r²SCAN run on Pa5Sc3 (space group P4/mmm) finished: modulus of rigidity (G) = 31 GPa, Young's modulus = 82 GPa
r²SCAN run on ScMgPd2Ga2 (space group P-3m1) finished: modulus of rigidity (G) = 40.0 GPa, Young's modulus = 107 GPa, Poisson ratio = 0.33, mass per unit volume = 6.97 g cm⁻³, bulk modulus (K) = 98.7 GPa, universal elastic anisotropy index = 0.72
r²SCAN run on trigonal Ga2In2MgSr (space group No. 164) finished: modulus of rigidity (G) = 10.9 GPa, Young's modulus = 30.1 GPa, Poisson ratio = 0.38, mass per unit volume = 5.46 g cm⁻³, bulk modulus (K) = 40.0 GPa, universal elastic anisotropy index = 9.1
r²SCAN run on tetragonal Hf5Sb2Zn (space group No. 140) finished: modulus of rigidity (G) = 65 GPa, Young's modulus = 167 GPa
r2SCAN+rVV10 run on monoclinic Cu2HgSe2SiTe2 (space group No. 5) finished: modulus of rigidity (G) = 24 GPa, Young's modulus = 64.4 GPa
r²SCAN run on SrHfV2O8 (space group P-1) finished: modulus of rigidity (G) = 49 GPa, Young's modulus = 128 GPa
r²SCAN run on monoclinic Co3Ni8 (space group No. 12) finished: modulus of rigidity (G) = 102 GPa, Young's modulus = 265 GPa
r²SCAN run on tetragonal IrLaPSi (space group No. 129) finished: modulus of rigidity (G) = 68.2 GPa, Young's modulus = 171 GPa, Poisson ratio = 0.25, mass per unit volume = 8.09 g cm⁻³, bulk modulus (K) = 111 GPa, universal elastic anisotropy index = 0.77
r2SCAN+rVV10 run on TlFeSe2 (space group C2/m) finished: modulus of rigidity (G) = 8.3 GPa, Young's modulus = 22.4 GPa, Poisson ratio = 0.35, mass per unit volume = 6.70 g cm⁻³, bulk modulus (K) = 24.7 GPa, universal elastic anisotropy index = 5.0
r²SCAN run on tetragonal Ir4MgSn3Sr2 (space group No. 115) finished: modulus of rigidity (G) = 38.0 GPa, Young's modulus = 102 GPa, Poisson ratio = 0.35, mass per unit volume = 10.1 g cm⁻³, bulk modulus (K) = 109 GPa, universal elastic anisotropy index = 0.21
r²SCAN run on full-Heusler MnPd2Sn finished: modulus of rigidity (G) = 35.3 GPa, Young's modulus = 97.9 GPa, Poisson ratio = 0.38, mass per unit volume = 9.84 g cm⁻³, bulk modulus (K) = 141 GPa, universal elastic anisotropy index = 5.6
r2SCAN+rVV10 run on monoclinic C6H6AgBF4N4 (space group No. 7) finished: modulus of rigidity (G) = 6.3 GPa, Young's modulus = 16.7 GPa, Poisson ratio = 0.33, mass per unit volume = 2.38 g cm⁻³, bulk modulus (K) = 15.0 GPa, universal elastic anisotropy index = 9.1